Computed values

ordered Hf0.5Ti0.5Ir [No. 51], m/n superlattice, m = 2, n = 2
functional: r²SCAN
mean nearest-neighbour (NN) distance of titanium for a coordination number of 12: 2.818 Å